Simulation summary

When the chromium bromide CrBr2 [C2/m] is calculated with r2SCAN+U+rVV10 and HSE06, the position of the strongest infrared absorption band is 240 cm-1, the integrated intensity of the strongest infrared absorption band is 146 km/mol, the sum of infrared (IR) band intensities is 268 km/mol and the highest polar longitudinal optical phonon frequency is 292 cm-1.